RbLiPbCl6 (P312) by r2SCAN meta-GGA → conventional cell volume (9 atoms) 278.0 Å³
Fe7Pt (P4/mmm) by SevenNet-0 (machine-learned potential) → volume of the conventional unit cell (8 atoms) 98.90 Å³
zirconium aluminum hydride (Zr3AlH) (Pm-3m, #221) by r2SCAN meta-GGA → cell volume 85.65 Å³, number of atoms in the cell 5
ZnInNO (Pmc21) by DFT (PBEsol) → unit cell volume (8 atoms) 109.2 Å³
Ce-Ni-Al compound CeNi2Al3 (P6/mmm, #191) by HSE06 hybrid DFT → volume of the conventional unit cell (Z = 1) 99.30 Å³, volume per atom 16.55 Å³
barium lanthanum selenide (Ba2La2Se5) (Cmce, #64) by r²SCAN+rVV10 → cell volume 1086 Å³, number of atoms in the cell 36
lead tin selenide (Pb2SnSe3) (I4/mmm, #139) by PET-OMat-S (machine-learned potential) → unit-cell volume (12 atoms) 351.6 Å³
Ca3SiSe (P3m1, #156) by DFT (PBEsol) → unit cell volume 138.2 Å³, number of formula units Z 1, volume per atom 27.63 Å³
cadmium tantalum oxide (Cd4Ta2O9) (Cc, #9) by r2SCAN meta-GGA → volume of the conventional unit cell (Z = 4) 763.2 Å³, volume per atom 12.72 Å³
Hf3CoSi3 (C2/m) by r2SCAN meta-GGA → unit cell volume 443.5 Å³, number of formula units Z 4
NbMoO5 (I4mm) by revPBE → cell volume V (14 atoms) 263.3 Å³
Na6P4O10·4H2O (P-1, #2) by r2SCAN meta-GGA → conventional cell volume 358.4 Å³, number of atoms in the cell 32